Rb2CoBr2F2 (C2/m, no. 12)
functional: r2SCAN+U+rVV10 shifted to the HSE06 gap
refractive index at 589 nm (at 17° from a): 1.64
refractive index at 589 nm (at 14° from c): 1.70
refractive index at 589 nm (along b): 1.72

Ga3BNAs3 (Pmm2, no. 25)
functional: PET-OMat-S (machine-learned potential)
lowest optical phonon at the zone centre (negative if imaginary): 60.39 cm⁻¹

Ac3MnRe2N8 (P-3m1, no. 164)
functional: r2SCAN meta-GGA
sizes of spin moments (with spin-orbit coupling, Mn): 3.84 μB
net spin moment (with spin-orbit coupling): 4.01 μB per formula unit

C4H8ClN3O (P21/c, no. 14)
functional: r2SCAN+rVV10
mean Bader basin volume (C): 6.7 Å³
mean Bader basin volume (H): 4.7 Å³
mean Bader basin volume (O): 19.6 Å³
mean Bader basin volume (N): 14.1 Å³
mean Bader basin volume (Cl): 33.2 Å³

Sr3Sc2O6 (I4/mmm, no. 139), Sr vacancy, Wyck. 4e, frac. coords 0 0 0.18, defect's lowest-energy growth limit
functional: r2SCAN with HSE06 band edges
remark: further charges may be stable
formation energy with Fermi level at valence band top (charge -1): 3.65 eV
formation energy with Fermi level at valence band top (charge -2): 4.46 eV

HgAsP (R3m), (0001) surface
functional: r2SCAN+rVV10
remark: from the mean of two unlike faces
surface semilocal electron affinity: 4.52 eV
surface semilocal ionisation energy: 5.10 eV

LaYIr (C2/m, no. 12)
functional: r2SCAN meta-GGA
wavelength (dip in reflectance): 540 nm
reflectance (dip in reflectance): 39 %

La2Pt3GaAl4 (P-4m2, no. 115)
functional: r2SCAN meta-GGA
width of hyperbolic range: 0.00 eV
mean interband ε2 from 800 to 2500 nm: 36